DFT-r2SCAN predicts that RbInCrF4 (rubidium indium chromium fluoride) (space group Cm) has a total magnetic moment of 0.00 μB per formula unit.

DFT-PBEsol predicts that the Mn-Co compound Mn3Co (space group Pmmm) (remark: doubtful) has a total magnetic moment of 0.39 μB per formula unit.

r2SCAN+rVV10 gives TaFeGe (tantalum iron germanide) (space group Pnma) a total magnetic moment of 0.00 μB per formula unit.

DFT-r2SCAN gives the La-Co-Au compound La5CoAu2 (space group Pbam) a total magnetic moment of 0.00 μB per formula unit.

DFT-PBEsol gives CsCl-type CaHg a total magnetic moment of 0.00 μB per formula unit.

DFT-PBEsol predicts that CaY3ScSi3 (calcium yttrium scandium silicide) (space group P-31m) has a total magnetic moment of 0.00 μB per formula unit.

DFT-r2SCAN predicts that KCo3Al6Si2 (potassium cobalt aluminum silicide) (space group P4mm) has a total magnetic moment of 0.00 μB per formula unit.

DFT-r2SCAN gives Mg16Hf7NbO32 (magnesium hafnium niobium oxide) (space group C2/m) (remark: the magnetic order is undecided) a total magnetic moment of 1.00 μB per formula unit.

r2SCAN+rVV10 gives Ga2AlN3 (space group Imm2) a total magnetic moment of 0.00 μB per formula unit.

r2SCAN+U gives Sr2MnMoO6 (space group P21/c) a total magnetic moment of 0.00 μB per formula unit.

r2SCAN+U predicts that Co1 Fe2 Ge1 O6 (space group R3) has a total magnetic moment of 7.0 μB per formula unit.

DFT-r2SCAN gives thallium indium telluride (TlInTe2) (space group I-4m2) a total magnetic moment of 0.00 μB per formula unit.

DFT-r2SCAN gives the Y-Mg-Ag compound YMg9Ag3 (space group C2/m) a total magnetic moment of 0.00 μB per formula unit.

DFT-PBE gives NiPt (space group R-3m) a total magnetic moment of 1.02 μB per formula unit.

r2SCAN+rVV10 predicts that Rb2Pd3S4 (space group Fddd) has a total magnetic moment of 0.00 μB per formula unit.

r2SCAN+rVV10 gives Tl3PbPu2S6 (thallium lead plutonium sulfide) (space group C2/m) a total magnetic moment of 9.0 μB per formula unit.

DFT-r2SCAN predicts that the Mg-Ti-Fe-Zn compound MgTi3Fe2Zn (space group Cmmm) (remark: the magnetic order is undecided) has a total magnetic moment of 0.00 μB per formula unit.

DFT-r2SCAN predicts that the Y-Co-Al-Sn compound Y3CoAl3Sn2 (space group P-62m) has a total magnetic moment of 0.00 μB per formula unit.

DFT (LDA) gives half-Heusler MnPtSb a total magnetic moment of 4.01 μB per formula unit.

r2SCAN+U predicts that Co8 F4 In1 O16 P3 (space group P1) has a total magnetic moment of 0.00 μB per formula unit.

PBE+U gives the Dy-Pt-Bi compound DyPtBi (space group F-43m) (remark: other calculations of this phase find no net moment) a total magnetic moment of 4.88 μB per formula unit.

WC gives the Mn-Ag-Al compound MnAgAl2 (space group P4/mmm) (remark: other calculations of this phase find no net moment) a total magnetic moment of 2.24 μB per formula unit.

DFT-r2SCAN gives YCoGa (space group Pnma) a total magnetic moment of 0.00 μB per formula unit.

GAM gives the Al-Co compound Al4Co5 (space group I4/mmm) a total magnetic moment of 6.60 μB per formula unit.